Computed values

hybrid DFT (HSE06) gives ScSi(010)/Si(001) interface with Al substituted for Si (sheet concentration of 1.69×10¹⁴ atoms/cm²) (remark: a nearly equal site gives another shift; the Fermi level reaches a band edge; a lone dopant may differ; an idealized interface; the same calculation in r2SCAN failed its lab check) a change in electron barrier height upon doping of 0.11 eV.
DD-RSH-CAM gives a bromine-site vacancy ($\mathrm{V_{Br}}$) in LiSn$_{2}$BrCl$_{4}$ in C2/m (remark: By its imaginary polar vibration the perfect crystal would distort at 0 K, and these numbers are for the undistorted form) a trap level E$_{t}$ − E$_{v}$ (+1/-1) of 2.72 eV and a trap depth E$_{c}$ − E$_{t}$ (+1/-1) of 1.29 eV.
DFT (r2SCAN) predicts that VNi$_{6}$ in R$\bar{3}$m has an average interband contribution to Im(ε) in the 800–2500 nm range of 87.
r²SCAN-L predicts that NbVReMoB4 in Cm (1 + 1 superlattice) has a mean density of states in a window of roughly ±0.4 eV centred on E$_{F}$ of 0.447 states/eV per atom.
r²SCAN+U gives CuNb$_{2}$F$_{12}$ in P$\bar{1}$ (remark: the magnetic order is undecided) a maximum atomic magnetic moment μ$_{max}$ of 0.83 Bohr magnetons, a magnetization of 0.06 T and an E(lowest non-FM order) − E(FM) of -0.1 meV per magnetic atom.
r²SCAN shifted to the HSE06 gap predicts that AcMnO$_{2}$S in Cmcm has a refractive index for 589 nm light polarised parallel to the a-axis of 2.28, a RI at 589 nm (along b) of 2.18 and a refractive index for 589 nm light polarised parallel to the c-axis of 2.31.
DFT (r2SCAN) predicts that K$_{2}$VO$_{2}$(PO$_{4}$) in P2$_{1}$/c has a mean force-constant self-term for K of 39 N/m, a mean force-constant self-term for V of 726 N/m, a mean force-constant self-term for P of 1012 N/m and a mean force-constant self-term for O of 314 N/m.
r²SCAN+U gives BaCr$_{2}$O$_{4}$ in Pmmn an average linear CTE at 100 K of 2.3 10⁻⁶/K, an average linear CTE at 200 K of 5.0 10⁻⁶/K, an average linear CTE at 300 K of 6.6 10⁻⁶/K, an average linear CTE at 400 K of 7.4 10⁻⁶/K, an average linear CTE at 500 K of 7.8 10⁻⁶/K and an average linear CTE at 700 K of 8.2 10⁻⁶/K.
DFT (LDA) gives ordered Ta$_{0.75}$Nb$_{0.25}$Se$_{2}$ in R$\bar{3}$m an E$_{form}$ of -0.82 eV per atom.
PET-OMat-S (machine-learned potential) gives PdCo$_{4}$ in I4/m an E$_{form}$ of 0.05 eV per atom.
DFT (r2SCAN) gives the Sr$_{2}$Ru$_{2}$Ge$_{2}$N(20$\bar{1}$) surface in C2/m (Ge-terminated, with Ru beneath) a work function φ of 4.23 eV.
DFT (r2SCAN) gives CaAg$_{10}$In$_{2}$ in Fmmm a PDOS(E$_{F}$) of calcium 3d orbitals per eV per atom of Ca of 0.33, a PDOS(E$_{F}$) of silver 4d orbitals per eV per atom of Ag of 0.039, a PDOS(E$_{F}$) of indium 5s orbitals per eV per atom of In of 0.082 and a PDOS(E$_{F}$) of indium 5p orbitals per eV per atom of In of 0.45.
DFT (r2SCAN) predicts that Ca3Pd4As4 in Pmmm has a Re(ε) at 633 nm of 0.68 and an ε$_{2}$ at 633 nm of 11.
DFT (r2SCAN) gives V2NiCu in P4/mmm a free-carrier plasma frequency of 4.17 eV, a root-mean-square Fermi velocity of 3.10 ×10⁵ m/s, a bulk resistivity × electron mean free path of 9.65 ×10⁻¹⁶ Ω m², a minimum plasma frequency of 3.89 eV, a maximum plasma energy ħω_p of 4.30 eV and a ρ × λ (best axis) of 8.76 ×10⁻¹⁶ Ω m².
DFT (r2SCAN) predicts that SrPtZnSi$_{2}$ in I$\bar{4}$m2 has an interband part of Im ε(ω) at a photon energy of 0.5 eV of 28, an interband part of Im ε(ω) at a photon energy of 0.75 eV of 28, an interband part of Im ε(ω) at a photon energy of 1 eV of 24, an interband part of Im ε(ω) at a photon energy of 1.25 eV of 16, an interband part of Im ε(ω) at a photon energy of 1.5 eV of 8.5 and an interband part of Im ε(ω) at a photon energy of 2 eV of 9.4.
DFT (r2SCAN) gives PtAg$_{5}$ in P$\bar{6}$2m (remark: metallic, and in good metals electrons carry most of the heat) an electronic thermal conductivity from the Wiedemann–Franz law at 300 K of 260 W m-1 K-1, a K/μ of 3.49, a speed of longitudinal sound waves of 3.77 km/s, a transverse acoustic velocity of 1.71 km/s, an average elastic wave velocity v$_{m}$ of 1.93 km/s, a characteristic Debye temperature Θ of 224 K and a minimum lattice contribution to the thermal conductivity of 0.61 W m-1 K-1.
r²SCAN+U and HSE06 gives Cr3B7O13Cl in F-43c a maximum polar-mode LO frequency ω$_{LO}$ of 1261 cm-1.
HISS predicts that VPt$_{3}$ in Pm$\bar{3}$m (ε_[001] = +1.5%, uniaxial) has a calculated band gap of 0.00 eV.
r²SCAN with HSE06 band edges gives antisite nitrogen on the zinc sublattice ($\mathrm{N_{Zn}}$) in Ca$_{2}$ZnN$_{2}$ in I4/mmm (remark: further charges may be stable) a trap depth E$_{c}$ − E$_{t}$ (+3/+1) of 1.29 eV.
DFT (r2SCAN) predicts that hafnium disilicide in Fddd has an interband part of Im ε(ω) at a photon energy of 0.5 eV of 22, an interband part of Im ε(ω) at a photon energy of 0.75 eV of 17, an interband part of Im ε(ω) at a photon energy of 1 eV of 22, an interband part of Im ε(ω) at a photon energy of 1.25 eV of 23, an interband part of Im ε(ω) at a photon energy of 1.5 eV of 21 and an interband part of Im ε(ω) at a photon energy of 2 eV of 22.
hybrid DFT (HSE06) gives PaPuO$_{6}$ in I4/m a calculated direct band gap of 2.65 eV.
hybrid DFT (HSE06) gives CsCr3S5 in C2/m a calculated direct band gap of 2.12 eV.
PET-OMat-S (machine-learned potential) gives Nb$_{4}$Sn$_{3}$ in I4/mmm a V/N of 19.9 Å³ per atom.
r²SCAN+U+rVV10 and HSE06 predicts that K$_{4}$MnBr$_{6}$ in R$\bar{3}$c has a static k value of 6.1.
r²SCAN with HSE06 band edges predicts that chlorine replacing oxygen ($\mathrm{Cl_{O}}$) in Ge(SO$_{3}$)$_{2}$ in P2$_{1}$/c (Wyckoff 4e, x = 0.3, y = 0.72, z = 0.59) has a trap level E$_{t}$ − E$_{v}$ (+1/0) of 2.63 eV, a donor ionization energy (+1/0) of 2.44 eV, an acceptor ionization energy (0/-1) of 4.07 eV and a trap depth E$_{c}$ − E$_{t}$ (0/-1) of 0.99 eV.
DFT (LDA) predicts that HoMnO3 in P63cm has a bulk modulus K of 185 GPa.
DFT (r2SCAN) predicts that the Li$_{2}$AgGe(10$\bar{1}$1) surface in R$\bar{3}$m (terminated by a half layer of Li, with Li, Ag and Ge beneath and, on the other side, terminated by a half layer of Li, with Ag and Ag beneath) has a surface energy averaged over both terminations of 0.94 J/m² and a mean direction-averaged surface stress (tensile positive) of 0.3 N/m.
r²SCAN+rVV10 predicts that C$_{10}$H$_{14}$ClN$_{3}$O$_{2}$ in Cc has a ΔE$_{hull}$ of 156 meV atom⁻¹, a cohesion energy of 4.67 eV per atom and a volumetric mass density of 1.48 g cm⁻³.
BEEF-vdW predicts that Li4Au3Sb in I4/mmm has an E$_{form}$ of -0.54 eV per atom.
hybrid DFT (HSE06) gives BiAs2 in C2/m a calculated energy gap including spin-orbit interaction of 0.00 eV.
r²SCAN+rVV10 with HSE06 band edges predicts that Ca(111) on a hexagonal BN(0001) substrate (remark: this method failed a lab check: a barrier's change between two metals on one substrate) has an n-type SBH of 1.37 eV and a p-type SBH of 4.15 eV.
PBEsol+DMFT predicts that VW$_{4}$Ge$_{3}$ in I4/mcm ((001) biaxial strain, ε = -0.75%) has a highest long-lived on-site d-electron moment in the paramagnetic (PM) phase of 0.159 Bohr magnetons, a largest instantaneous d-shell magnetic moment of 1.848 Bohr magnetons and a quasiparticle mass enhancement factor m*/m$_{b}$ of 1.074.